Calculated properties

At the r2SCAN meta-GGA level, Ga₂Ni₁₅Y₂ in R3̄m shows a mean Bader charge (Y) of 1.75 e, a mean Bader charge (Ni) of -0.27 e and a mean Bader charge (Ga) of 0.28 e.
According to r2SCAN meta-GGA, La5Ga2Bi in I4/mcm has a mean Bader charge (La) of 1.05 e, a mean Bader charge (Ga) of -1.75 e and a mean Bader charge (Bi) of -1.76 e.
According to r2SCAN meta-GGA, Fe₂Mo₄N in Fd3̄m has a mean Bader charge (Mo) of 0.49 e, a mean Bader charge (Fe) of -0.18 e and a mean Bader charge (N) of -1.58 e.
At the r2SCAN meta-GGA level, Al₁₂MgY₄ in Im3̄m shows a mean Bader charge (Y) of 1.44 e, a mean Bader charge (Mg) of 1.46 e and a mean Bader charge (Al) of -0.60 e.
According to r2SCAN meta-GGA, VNiAl in Cmcm has a mean Bader charge (V) of 0.46 e, a mean Bader charge (Ni) of -1.80 e and a mean Bader charge (Al) of 1.34 e.
According to r2SCAN meta-GGA, PtAg2Zn3 in Cmmm has a mean Bader charge (Pt) of -0.95 e, a mean Bader charge (Ag) of -0.21 e and a mean Bader charge (Zn) of 0.45 e.
At the r2SCAN meta-GGA level, AsGeZr in Pnma shows a mean Bader charge (Zr) of 1.62 e, a mean Bader charge (Ge) of -0.52 e and a mean Bader charge (As) of -1.10 e.